Computed values

Compound, System, Theory, Remark, Result
ZrIr3 (110) on CdP2 (100), -, r²SCAN+rVV10 with HSE06 band edges, this method failed a lab check: a barrier's change between two metals on one substrate, n-type Schottky barrier height 0.93 eV; p-type Schottky barrier height 1.19 eV
TaC on a Ge (111) substrate, -, r²SCAN with HSE06 band edges, this method failed a lab check: a barrier's change between two nitrides or other such compounds on Si or Ge, n-type Schottky barrier height 0.511 eV; p-type Schottky barrier height 0.142 eV
Cr on an O-terminated diamond (001) substrate, -, r²SCAN with HSE06 band edges, this method failed its lab check, n-type Schottky barrier height 2.79 eV; p-type Schottky barrier height 2.51 eV
Au (111)/monolayer SnO junction, -, r²SCAN+rVV10 with HSE06 band edges, "this method failed a lab check: a barrier's change between two contacts, against spectra", n-type Schottky barrier height 1.46 eV; p-type Schottky barrier height 2.53 eV
TaGe2 on a H-terminated diamond (111) substrate, -, r²SCAN with HSE06 band edges, this method failed its lab check, n-type Schottky barrier height 4.79 eV; p-type Schottky barrier height 0.51 eV
P4/mcc NbTe4(100) on Immm Na2PtO2(010), -, r²SCAN+rVV10 with HSE06 band edges, this method failed a lab check: a barrier's change between two metals on one substrate, n-type Schottky barrier height 2.26 eV; p-type Schottky barrier height 0.927 eV
amorphous Sc0.6Ge0.4O1.7/4H-SiC insulator-semiconductor interface, -, r²SCAN with hybrid band edges, a learned potential made the glass; this method failed a lab check: barrier for electrons, conduction-band offset ΔE_c (insulator relative to the semiconductor) 0.598 eV
"PtSe2 (0001) on MgBr2 (0001), coincidence cell 2", -, r²SCAN+rVV10 with HSE06 band edges, this method failed a lab check: a barrier's change between two metals on one substrate, n-type Schottky barrier height 2.43 eV; p-type Schottky barrier height 3.03 eV
V2H on α-Ga2O3(0001), -, r²SCAN with HSE06 band edges, this method failed its lab check, n-type Schottky barrier height -0.17 eV; p-type Schottky barrier height 4.80 eV
P-3m1 NiTe2(0001) on Pmc21 AlInN2(110) [wurtzite (10-10)], -, r²SCAN+rVV10 with HSE06 band edges, this method failed a lab check: a barrier's change between two metals on one substrate, n-type Schottky barrier height 0.644 eV; p-type Schottky barrier height 1.87 eV
TaN (10-11) (P-62m) on Dy2O3 (110), -, r²SCAN+rVV10 with HSE06 band edges, this method failed a lab check: a barrier's change between two metals on one substrate; 4f levels left out, n-type Schottky barrier height 1.62 eV; p-type Schottky barrier height 3.87 eV
Pt (100) on AcOBr (001), -, r²SCAN+rVV10 with HSE06 band edges, this method failed a lab check: a barrier's change between two metals on one substrate, n-type Schottky barrier height 2.33 eV; p-type Schottky barrier height 2.85 eV
Pb on a GaP (110) substrate, -, r²SCAN with HSE06 band edges, this method failed a lab check: a barrier's change between two contacts on one III–V crystal; this method failed a lab check: a barrier's change between two nitrides or other such compounds on Si or Ge, n-type Schottky barrier height 1.45 eV; p-type Schottky barrier height 0.783 eV
interstitial H at the WSi2(110)/Si(001) interface, 1.12×10¹⁴ per cm², r²SCAN, an idealized interface; this method failed its lab check, n-type Schottky barrier height 0.56 eV; p-type Schottky barrier height 0.22 eV
P63/mmc WB2(0001) on Cmcm KCuO2(110), -, r²SCAN+rVV10 with HSE06 band edges, this method failed a lab check: a barrier's change between two metals on one substrate, n-type Schottky barrier height 0.47 eV; p-type Schottky barrier height 2.47 eV
I4/mmm TiGa3(112) on I-42m NiSi3P4(100), -, r²SCAN+rVV10 with HSE06 band edges, this method failed a lab check: a barrier's change between two metals on one substrate, n-type Schottky barrier height 0.52 eV; p-type Schottky barrier height 0.40 eV